Computed values

NbY$_{2}$S$_{5}$ (space group P-3) was studied in r2SCAN+rVV10, where its unit-cell volume (64 atoms) equals 1489 Å³. Within HSE06+D3, ZnLi$_{2}$GeTe$_{4}$ (space group I-4) is found to have a unit-cell volume (Z = 2) of 445.0 Å³ and a volume per atom of 27.81 Å³. Within PET-MAD-S 1.6 (machine-learned potential), ZnCd2SSe2 (space group P3m1) is found to have a unit cell volume of 123.6 Å³ and a number of formula units Z of 1. Within PBEsol, Pt2SiSn (space group Fdd2) is found to have a cell volume of 1123 Å³ and a number of formula units Z of 16. Mo$_{2}$ZrScC$_{3}$ (space group Cm) was studied in r2SCAN, where its unit cell volume equals 183.5 Å³ and its number of atoms in the cell equals 14. HfBaGe$_{2}$Cl (space group Cc) was studied in PBE, where its cell volume equals 550.9 Å³ and its number of formula units Z equals 4. Ba$_{3}$Ga$_{6}$O$_{13}$ (space group C2) was studied in r2SCAN, where its unit-cell volume (88 atoms) equals 1368 Å³ and its volume per atom equals 15.54 Å³. H2S3Cl3F3 (space group P1) was studied in r2SCAN+rVV10, where its unit cell volume (11 atoms) equals 201.7 Å³. Within r2SCAN, Ca2CrRuO6 (space group P2_1/c, no. 14) is found to have a unit cell volume of 219.8 Å³, a number of atoms in the cell of 20 and a volume per atom of 10.99 Å³. In$_{2}$B$_{4}$N$_{3}$P$_{3}$ (space group Amm2) was studied in PBE+D3(BJ), where its unit cell volume (24 atoms) equals 363.0 Å³. MoSnSe$_{2}$Te$_{2}$ (space group P-6m2) was studied in rev-vdW-DF2, where its volume of the unit cell equals 150.9 Å³ and its number of formula units Z equals 1. Zn$_{4}$NiPtScLa (space group Amm2) was studied in PBEsol, where its unit cell volume equals 277.9 Å³ and its number of atoms in the cell equals 16. Within rVV10, C$_{8}$H$_{32}$B$_{6}$CrO$_{2}$ (space group P2$_{1}$/c) (remark: not the ground state; doubtful: the run may have ended in a false, metastable or unconverged electronic or spin state) is found to have a cell volume of 775.1 Å³ and a number of atoms in the cell of 98. In2Ge2S7 (space group Fd-3m) was studied in PBEsol, where its unit cell volume equals 1785 Å³, its number of atoms in the cell equals 88 and its volume per atom equals 20.29 Å³. In$_{4}$P$_{3}$Sb (space group P-43m) was studied in LDA, where its unit cell volume equals 212.6 Å³ and its number of formula units Z equals 1. Within r2SCAN, NiIn$_{2}$F$_{4}$ (space group I4/mmm) (remark: not the ground state) is found to have a unit cell volume (Z = 2) of 231.7 Å³.